According to r2SCAN+rVV10, TlBaPS₄ [P2₁/m] has an EFG tensor eigenvalue Vzz for Tl of -4.11 ×10²¹ V/m², a quadrupole asymmetry parameter for thallium of 0.08, an EFG tensor eigenvalue Vzz for Ba of -6.17 ×10²¹ V/m², a quadrupole asymmetry parameter for barium of 0.02, a Ba NQCC (absolute value) of 35.2 MHz and a position of the highest-frequency peak in the barium NQR spectrum of 17.6 MHz.
At the r2SCAN meta-GGA level, LaNi2Zn [R-3m] shows a modulus of elasticity in shear of 33.9 GPa, a Young's modulus E of 89.9 GPa, a negative ratio of transverse to axial strain of 0.33, a crystal density of 7.43 g cm⁻³, a bulk modulus B of 86.3 GPa and a universal anisotropy index A^U of 0.84.
According to HSE06+SOC, p-type carriers in MoTeO₆ [R-3] has a maximum PF/τ at 300 K of 21 ×10¹⁰ W/(m K² s), a maximum PF/τ at 600 K of 43 ×10¹⁰ W/(m K² s) and a maximum PF/τ at 900 K of 58 ×10¹⁰ W/(m K² s).
At the r2SCAN meta-GGA level, Ti3Te4 [R-3] shows a GH of 8.52 GPa, a Hill-averaged Young's modulus of 23.45 GPa, a C11 of 50.17 GPa, a C12 of 17.92 GPa, a C13 of 26.03 GPa and a C33 of 44.98 GPa.
At the r2SCAN+SOC level, Sc₂SeS₂ [Immm] shows an intrinsic S at T = 900 K (DOS scattering model) of 86 μV/K.
According to r2SCAN meta-GGA, O-site Cl paired with the O vacancy in wurtzite ZnO [P6₃mc] has an E_bind (Cl_O• + V_O•• ⇌ (Cl_O-V_O)•••, > 0 is attractive) of -0.74 eV and an E_bind (Cl_O• + V_O× ⇌ (Cl_O-V_O)•, > 0 is attractive) of 0.10 eV.
At the r2SCAN+rVV10 level, a film of Mo₂GaC(0001) [P6₃/mmc] on La₂Si₂O₇(001) [P2₁/c] (remark: this method failed a lab check: work of separation) shows a W_sep of 1.77 J m-2.
According to HSEsol, K₇Ca₈Bi₈ZnCl₄₈ [P1] has a calculated band gap of 1.52 eV.
According to r2SCAN+rVV10, the (101) surface of La₁₆Pd₁₅AuSb₃₂ [I-42m] has a surface energy σ of 1.01 J m-2.
According to the study of a defect (r2SCAN+rVV10, along one configuration coordinate), Cd-site Au in CdZn₄Te₅ [P3m1] has a full width at half height of the defect luminescence band at 300 K of 0.23 eV and a defect electron-phonon coupling strength (Huang-Rhys S) of 9.6.
According to r2SCAN meta-GGA, Ag₂ZnF₈ [P2₁/c] has an average self-force constant of Ag of 464 N/m, an average self-force constant of Zn of 166 N/m and an average self-force constant of F of 129 N/m.
At the r2SCAN meta-GGA level, Ra4Cu2Sc2O9 [Fmmm] shows a hole eff. mass (c direction) of 1.3 m₀, a hole mass along the a-axis of 4.7 m₀ and a m*h,b of 7.1 m₀.
At the r2SCAN meta-GGA level, Sr₃In₄Ge₂ [C2/m] shows a CIELAB lightness L* of 80, an a* of 0.00, a CIE 1976 b* coordinate of -3 and a C* value in CIELAB color space of 3.
According to r2SCAN meta-GGA, LiInSnO₄ [Imma] has a 5p orbital population per Sn atom (occupied states) of 0.9, a Sn 5p-band center vs. VBM (occupied states) of -3.23 eV, a 2p orbital population per O atom (occupied states) of 5.0 and an O 2p-band center vs. VBM (occupied states) of -1.83 eV.
According to r2SCAN meta-GGA, C4H3BrN2 [P21/c] has a non-SOC r2SCAN band gap of 3.35 eV.
At the r2SCAN meta-GGA level, Ti₄MoCo [P3m1] shows a bulk modulus B of 136 GPa.
At the r2SCAN with HSE06 band edges level, O-site N in α-Al₂O₃ (in the growth that favours it most) (remark: further charges may be stable) shows a defect formation enthalpy with the Fermi energy at midgap of 1.58 eV.
At the rVV10 level, C2H6Cl5SeTa [Cmc21] (+1% biaxial strain in the (001) plane) shows an atomic volume of 17.2 Å^3/atom.
At the r2SCAN+rVV10 level, PdSiSe₃ [C2/m] (at 600 K) shows a phononic part of the thermal conductivity of 4.0 W/m·K, a κL (isotopically pure) of 4.1 W/m·K, a lattice thermal conductivity at a crystallite size of 100 nm of 3.1 W/m·K, a lattice thermal diffusivity (D_lat) of 2.3 mm²/s, an isochoric heat capacity Cv of 1.69 MJ/(m³ K) and an anharmonic phonon linewidth as a percentage of phonon frequency (weighted by heat capacity) of 1.9.
At the r2SCAN meta-GGA level, BaCuInS₃ [Cmcm] shows a modulus of elasticity in shear of 26 GPa and a Young's modulus E of 68 GPa.
At the r2SCAN meta-GGA level, La₂ScRhO₆ [P2₁/c] shows an rms displacement of Rh along the a axis at 298 K of 0.053 Å, a square root of the b-axis mean-square displacement of Rh at 298 K of 0.052 Å, a Rh c-axis RMS displacement at 298 K of 0.052 Å, an rms displacement of O along the a axis at 298 K of 0.082 Å, a square root of the b-axis mean-square displacement of O at 298 K of 0.085 Å and an O c-axis RMS displacement at 298 K of 0.083 Å.
At the r2SCAN meta-GGA level, HfTiIr₄Zn₂ [I-4m2] (+0.8% biaxial strain in the (001) plane) shows a unit cell dimension a of 6.223 Å, a lattice parameter c of 12.33 Å, a crystal density of 15.67 g cm⁻³, a mean nearest-neighbour distance of 2.663 Å, a shortest Zn–neighbor distance in the first coordination shell of 2.652 Å and a maximum first-shell Zn–neighbour separation r_max of 3.141 Å.
According to r2SCAN meta-GGA, K₃Au₇ [Cmmm] has a ΔHf of -0.31 eV/atom.
According to r2SCAN meta-GGA, Ta₂MnFe [P4/mmm] has a d(log moment)/d(log volume) of 2.41 and a bulk modulus B of 234 GPa.
At the r2SCAN+rVV10 with HSE06 band edges level, a CaI₂/WSe₂ van der Waals heterostructure (remark: this method failed a lab check: barrier for holes) shows a valence band offset (WSe₂ relative to CaI₂) of 1.87 eV.
At the r2SCAN meta-GGA level, AgZnAl4 [C2/m] shows a bulk modulus B of 95 GPa.
According to r2SCAN meta-GGA, Y₆Co₂Ag [Immm] has a DOS(EF) of 1.00 per eV per atom.
According to r2SCAN+rVV10, Cs₃MgSn₂Cl₉ [P-3m1] has a conduction-band effective mass of 0.50 m₀.
According to vdW-DF-cx, the (0001) surface of Ba3RhC3N3 [P63/m] (11.5 Å film) (remark: doubtful: the gap is so narrow that the bands may be crossed or inverted) has a calculated band gap of 0.06 eV.
According to r2SCAN with HSE06 band edges, an interstitial Ar atom in diamond cubic Si [Fd-3m] (in the growth that favours it most) has a formation energy at the VBM for charge state 0 of 6.64 eV.
At the r2SCAN meta-GGA level, TiTaCuAu [P4mm] shows an EFG tensor eigenvalue Vzz for Ti of 1.49 ×10²¹ V/m², a quadrupole asymmetry parameter for titanium of 0.00, a Ti NQCC (absolute value) of 8.92 MHz, a position of the highest-frequency peak in the titanium NQR spectrum of 1.91 MHz, an EFG tensor eigenvalue Vzz for Ta of 8.69 ×10²¹ V/m² and a quadrupole asymmetry parameter for tantalum of 0.00.
At the HSE06+SOC level, the junction between Al₀.₃₇₅Ga₀.₆₂₅As and ZnS₀.₂₅Se₀.₇₅, coherently strained to (110)-oriented GaAs shows a valence band offset (Al₀.₃₇₅Ga₀.₆₂₅As relative to ZnS₀.₂₅Se₀.₇₅) of 0.900 eV, a calculated bandgap of Al₀.₃₇₅Ga₀.₆₂₅As of 1.811 eV and a calculated bandgap of ZnS₀.₂₅Se₀.₇₅ of 2.367 eV.